DFT results

Within r2SCAN, BaZrSe2S in Pnma, No. 62 is found to have an electronic contribution to the dielectric constant from r2SCAN of 7.82.